Computed values

Task: estimate the rVV10 result for H2NiO2 (C2/m).
Answer: volume of the conventional unit cell (10 atoms) 79.13 Å³

Q: What does PBE give for AgIrF7 (Imma)?
A: The volume of the unit cell is 708.8 Å³ and the number of formula units Z is 4.

Task: estimate the r2SCAN+rVV10 result for SbClF2 (Ama2).
Answer: unit-cell volume 339.7 Å³ and number of atoms in the cell 16

Q: What does r2SCAN+rVV10 give for SrCaNi2Zn (Imm2)?
A: The cell volume (10 atoms) is 200.6 Å³.

Q: What does LDA give for K4TlInCl6 (C2/m)?
A: The cell volume V (Z = 2) is 692.5 Å³ and the volume per atom is 28.85 Å³.

Task: estimate the rev-vdW-DF2 result for As4S5 (P21/m).
Answer: unit cell volume (18 atoms) 443.6 Å³ and volume per atom 24.64 Å³

Task: estimate the PBE result for CsFe2O3F (P6_322).
Answer: unit-cell volume (14 atoms) 276.9 Å³

Q: What does r2SCAN+rVV10 give for Cs2CaCdAs2 (P-4m2)?
A: The unit cell volume (6 atoms) is 197.6 Å³ and the volume per atom is 32.93 Å³.

Q: What does r2SCAN+rVV10+SOC give for germanium monoselenide (GeSe) (R-3m)?
A: The conventional cell volume (hexagonal axes) is 284.6 Å³ and the number of formula units Z is 6.

Task: estimate the r²SCAN result for Li4Ca2MgGe2N6 (C2/m).
Answer: cell volume V 337.5 Å³ and number of formula units Z 2

Task: estimate the r2SCAN+rVV10 result for NaLi3Mo6Se6S2 (R3).
Answer: volume of the conventional unit cell (hexagonal axes, 54 atoms) 1004 Å³

Q: What does r²SCAN give for Ti2TcRu (Fm-3m)?
A: The volume of the conventional unit cell (Z = 4) is 233.0 Å³.

Q: What does r²SCAN give for Pt6SnTe (I4mm)?
A: The unit cell volume is 846.7 Å³ and the number of formula units Z is 6.

Task: estimate the r2SCAN+rVV10 result for Pa3TeI7 (P3m1).
Answer: unit cell volume 432.2 Å³ and number of atoms in the cell 11

Q: What does TM give for Cs3TlF4 (R3m)?
A: The unit cell volume (hexagonal axes, Z = 3) is 609.0 Å³.

Task: estimate the SevenNet-0 (machine-learned potential) result for Ta2CuCS2 (P3m1).
Answer: volume of the conventional unit cell 88.23 Å³, number of formula units Z 1 and volume per atom 14.70 Å³

Task: estimate the r2SCAN+rVV10 result for Rb4PtZnO2 (C2/m).
Answer: unit cell volume 419.8 Å³, number of formula units Z 2 and volume per atom 26.24 Å³

Q: What does r²SCAN give for lanthanum oxytelluride (La2O2Te) (I4/mmm)?
A: The conventional cell volume (Z = 2) is 224.4 Å³.

Q: What does r2SCAN-L give for GaAlP2 (P21/m)?
A: The unit cell volume is 165.2 Å³, the number of atoms in the cell is 8 and the volume per atom is 20.65 Å³.

Task: estimate the HSE12+SOC result for Zr3Mo (P4/nmm).
Answer: cell volume V 170.5 Å³, number of formula units Z 2 and volume per atom 21.31 Å³

Q: What does r2SCAN+D3(BJ) give for HfPtS4 (P3m1)?
A: The cell volume is 125.1 Å³ and the number of formula units Z is 1.

Task: estimate the r²SCAN result for AgCrTiSe4 (Ima2).
Answer: cell volume V 626.4 Å³ and number of formula units Z 4

Task: estimate the HSE06 result for W2CoNi2Si4 (P3m1).
Answer: unit cell volume (9 atoms) 123.9 Å³

Q: What does r²SCAN give for Pb2Mo2NO5 (P4/mmm)?
A: The cell volume is 127.1 Å³, the number of atoms in the cell is 10 and the volume per atom is 12.71 Å³.

Task: estimate the MS0 result for 2H-SiGe.
Answer: unit cell volume (4 atoms) 84.56 Å³

Q: What does WC give for fluorite cadmium(II) fluoride?
A: The unit-cell volume (12 atoms) is 157.1 Å³.

Q: What does r2SCAN+rVV10 give for SmGaTe2 (P2_1/m)?
A: The unit cell volume (8 atoms) is 219.9 Å³.

Q: What does r²SCAN give for orthorhombic YMO (Pnma)?
A: The cell volume is 226.0 Å³, the number of formula units Z is 4 and the volume per atom is 11.30 Å³.

Q: What does PET-OMat-S (machine-learned potential) give for MoIr2Co (Ama2)?
A: The cell volume (16 atoms) is 220.2 Å³ and the volume per atom is 13.76 Å³.

Task: estimate the MACE-MPA-0 (machine-learned potential) result for Sr2TiTaO6 (P4/mmm).
Answer: unit cell volume (10 atoms) 129.4 Å³

Task: estimate the r²SCAN result for Dy2CuO4 (Cmce).
Answer: unit-cell volume 348.9 Å³ and number of formula units Z 4

Q: What does PBE give for Y3InN4 (Cmmm)?
A: The volume of the conventional unit cell is 229.8 Å³ and the number of atoms in the cell is 16.